First-principles data

crystal	space group	functional	result
Tl6Zr	#225	DFT (LDA)	cell volume V (28 atoms) 732.8 Å³; volume per atom 26.17 Å³
Cd2SeTe	#156	DFT-PBE	cell volume V 131.8 Å³; number of formula units Z 1; volume per atom 32.94 Å³